Calculated properties

PBEsol+DMFT gives CoAsS (space group Pmn2₁) a maximum PM-phase persistent d-shell moment of 0.060 μB and a largest unscreened (instantaneous) d-shell local moment of 1.322 μB.